PBEsol+DMFT predicts that TiAuZn2 (space group Fm-3m) has a γ of 11.764 mJ/(mol K²).